First-principles data

* monoclinic LuSc5Ta2O14 (#5): DFT (r2SCAN) (remark: doubtful: it includes the strain energy of another functional's geometry) enthalpy of mixing ΔH_mix from the C2221 end members Lu3TaO7 and Sc3TaO7 -14.88 meV per atom